DFT results

Calculations on BaSrRuTiO6 in F-43m with MACE-MPA-0 (machine-learned potential) yield a unit cell volume (Z = 4) of 514.2 Å³.
Calculations on PbAl2HfO6 in P4/mmm with PET-OMat-S+D3(BJ) (machine-learned potential) yield a unit cell volume (Z = 1) of 101.7 Å³ and a volume per atom of 10.17 Å³.
With DFT (LDA), we obtain for ZrSe2 in Fm-3m a unit cell volume of 269.4 Å³ and a number of formula units Z of 4.
With DFT-PBE, we obtain for B1 ZrN a unit cell volume (8 atoms) of 97.10 Å³.
Calculations on Fe3CoMn2 in P4/mmm with DFT (LDA) (remark: doubtful) yield a unit cell volume (6 atoms) of 58.52 Å³.
Calculations on ScAl2In3N6 in P2/m with PET-OMat-S (machine-learned potential) yield a unit cell volume of 136.3 Å³ and a number of formula units Z of 1.
Calculations on WMoTe4 in P-6m2 with r²SCAN+rVV10 yield a unit cell volume of 154.9 Å³ and a number of formula units Z of 1.
With DFT-PBEsol, we obtain for spinel CdIn2O4 a unit cell volume (56 atoms) of 776.4 Å³.
Calculations on In2BiSb in P4mm with MACE-MPA-0 (machine-learned potential) yield a unit cell volume (4 atoms) of 125.6 Å³.
Calculations on NiAs-type SnCu with DFT-PBE yield a unit cell volume of 77.39 Å³ and a number of formula units Z of 2.
With r²SCAN+rVV10, we obtain for 1T-TiTe2 a unit cell volume of 81.96 Å³, a number of atoms in the cell of 3 and a volume per atom of 27.32 Å³.
With PET-OMat-S (machine-learned potential), we obtain for BaCaAsI in Pmm2 a unit cell volume of 195.7 Å³, a number of formula units Z of 1 and a volume per atom of 48.92 Å³.
With GFN1-xTB (tight binding), we obtain for Cu3AgBr4 in P-43m a unit cell volume of 208.7 Å³ and a number of formula units Z of 1.
Calculations on Hg2CoMoO6 in P-1 with r²SCAN+U yield a unit cell volume (20 atoms) of 313.8 Å³.
With DFT-PBE, we obtain for Ti5NbCo2 in P-4m2 a unit cell volume (8 atoms) of 120.9 Å³ and a volume per atom of 15.11 Å³.
With DFT-PBEsol, we obtain for Cu2Al in P4/nmm a unit cell volume (Z = 2) of 79.02 Å³.
Calculations on D022 TaAl3 in I4/mmm with DFT-PBEsol yield a unit cell volume of 124.6 Å³ and a number of atoms in the cell of 8.
Calculations on Ge3N4 in I-43d with SevenNet-0 (machine-learned potential) yield a unit cell volume (Z = 4) of 324.4 Å³.
With DFT-HSE06, we obtain for Ge5Si in I-4m2 a unit cell volume of 267.4 Å³, a number of formula units Z of 2 and a volume per atom of 22.29 Å³.
With r²SCAN+rVV10, we obtain for Na3BS3 in C2/c a unit cell volume (28 atoms) of 559.4 Å³.
Calculations on C10H9BrClNO2 in P21 with r²SCAN+rVV10+SOC yield a unit cell volume (Z = 2) of 496.2 Å³.
Calculations on Mo2As3 in C2/m with DFT-r2SCAN yield a unit cell volume (Z = 4) of 348.8 Å³.
With DFT-PBEsol, we obtain for Tl3CdBi in P21/m a unit cell volume (10 atoms) of 279.6 Å³.
Calculations on TeO3 in P6322 with DFT-PBEsol yield a unit cell volume (8 atoms) of 88.75 Å³ and a volume per atom of 11.09 Å³.
With r²SCAN+U, we obtain for V2F5 in C2/c a unit cell volume (Z = 4) of 338.8 Å³.
Calculations on Ni5Ag2Sb in I4/mmm with MACE-MPA-0 (machine-learned potential) yield a unit cell volume (16 atoms) of 217.4 Å³.
Calculations on GaAl3N2P2 in P3m1 with DFT-r2SCAN yield a unit cell volume of 122.6 Å³ and a number of formula units Z of 1.
With r²SCAN+U, we obtain for KNiCoF6 in P42/mmc a unit cell volume (18 atoms) of 240.8 Å³ and a volume per atom of 13.38 Å³.
With PBE+D3(BJ), we obtain for β-HgS in F-43m a unit cell volume (8 atoms) of 208.5 Å³.
Calculations on RbSn2Br5 in I4/mcm with optB88-vdW yield a unit cell volume of 1028 Å³, a number of atoms in the cell of 32 and a volume per atom of 32.12 Å³.
Calculations on ZrGeSi4O12 in C222 with DFT-PBEsol yield a unit cell volume (Z = 2) of 569.1 Å³ and a volume per atom of 15.81 Å³.
Calculations on CaCoGe in P4/nmm with DFT-r2SCAN yield a unit cell volume of 114.5 Å³ and a number of atoms in the cell of 6.